Simulation summary

Task: estimate the WC result for hexagonal WSi2 (space group P6222).
Answer: unit cell volume 120.7 Å³ and number of formula units Z 3

Q: What does r²SCAN give for Pa₈ZrS₁₇ (space group C2/m)?
A: The unit cell volume is 1191 Å³ and the number of atoms in the cell is 52.

Task: estimate the PET-OMat-S (machine-learned potential) result for Ni₃Cu₃Sn₂ (space group R3m).
Answer: volume of the conventional unit cell (hexagonal axes, 24 atoms) 327.0 Å³

Q: What does PET-OMat-S (machine-learned potential) give for InGaPAs (space group P3m1)?
A: The unit cell volume is 100.8 Å³, the number of formula units Z is 1 and the volume per atom is 25.19 Å³.

Task: estimate the r²SCAN result for Sr₂Rh₃CuZn₄ (space group P-4m2).
Answer: volume of the unit cell 186.2 Å³, number of formula units Z 1 and volume per atom 18.62 Å³

Task: estimate the MS-B86bl result for TmFe₂Si₂ (space group I4/mmm) (remark: doubtful).
Answer: volume of the unit cell (Z = 2) 147.3 Å³

Q: What does r²SCAN give for V₅Ni₇ (space group C2/m)?
A: The unit cell volume (Z = 2) is 274.1 Å³ and the volume per atom is 11.42 Å³.

Q: What does r²SCAN give for BaIrIn₄ (space group Cmcm)?
A: The unit cell volume (24 atoms) is 619.0 Å³ and the volume per atom is 25.79 Å³.

Task: estimate the PET-MAD-S 1.6+D3(BJ) (machine-learned potential) result for AgSbF₂Br₂ (space group Pmn2₁) (remark: doubtful: it relaxed to a cell whose proportions differ from the given one's by over 8%).
Answer: unit cell volume (12 atoms) 250.4 Å³ and volume per atom 20.86 Å³

Task: estimate the r²SCAN result for ZrPd₄Zn₂Ga (space group P4/mmm).
Answer: cell volume V 122.0 Å³ and number of formula units Z 1

Q: What does r²SCAN give for V₇Ge (space group I4/mmm)?
A: The cell volume (Z = 2) is 216.0 Å³ and the volume per atom is 13.50 Å³.

Q: What does GGA-PBEsol give for Cs₄C₂₉ (space group P2/m)?
A: The unit cell volume (66 atoms) is 911.5 Å³.

Task: estimate the r²SCAN result for Ni₃Mo₈N₁₂ (space group P-31m).
Answer: unit cell volume (23 atoms) 227.7 Å³

Task: estimate the PW91 result for B2 iron monoaluminide.
Answer: conventional cell volume 23.72 Å³ and number of formula units Z 1

Q: What does PET-MAD-S 1.6 (machine-learned potential) give for GaAlPSb (space group R3m)?
A: The unit cell volume (hexagonal axes) is 293.8 Å³, the number of formula units Z is 3 and the volume per atom is 24.48 Å³.

Q: What does r²SCAN give for HfVF₆ (space group R-3)?
A: The cell volume (hexagonal axes, 24 atoms) is 389.0 Å³.